{"compound": "AgBiCu2I6", "space_group": "C2", "method": "r2SCAN+rVV10", "unit cell volume (Z = 2) [Å³]": 667.2}
{"compound": "Na3Sn2ClF6", "space_group": "R-3c", "method": "DFT (LDA)", "cell volume V (hexagonal axes) [Å³]": 1112, "number of formula units Z": 6}
{"compound": "Pd5AuSn3", "space_group": "P63/mcm", "method": "DFT (r2SCAN)", "volume of the unit cell (18 atoms) [Å³]": 308.7, "volume per atom [Å³]": 17.15}
{"compound": "Y2ZrN3", "space_group": "P-3m1", "method": "DFT (r2SCAN)", "cell volume [Å³]": 81.66, "number of atoms in the cell": 6}
{"compound": "Al2SiO5", "space_group": "I41/amd", "method": "hybrid DFT (HSE06)", "volume of the unit cell (32 atoms) [Å³]": 317.8}
{"compound": "AlCrO3(AsO4)", "space_group": "P1", "method": "r2SCAN+U", "unit-cell volume (Z = 1) [Å³]": 120.8}
{"compound": "Sn2Si2CGe3", "space_group": "R3m", "method": "DFT (LDA)", "cell volume V (hexagonal axes) [Å³]": 502.4, "number of formula units Z": 3}
{"compound": "Ca2NiO4", "space_group": "Fd-3m", "method": "DFT-PBEsol", "unit cell volume [Å³]": 735.1, "number of formula units Z": 8}
{"compound": "Sr2Tl3Pb3", "space_group": "P-6m2", "method": "DFT-PBEsol", "cell volume [Å³]": 238.2, "number of atoms in the cell": 8}
{"compound": "3C-SiC", "space_group": "F-43m", "method": "r2SCAN0", "cell volume [Å³]": 81.60, "number of formula units Z": 4}
{"compound": "Heusler Co2VGa", "method": "DFT (r2SCAN)", "unit cell volume [Å³]": 187.0, "number of formula units Z": 4}
{"compound": "Lu5BiS4", "space_group": "Immm", "method": "DFT-PBEsol", "cell volume V (Z = 2) [Å³]": 414.5}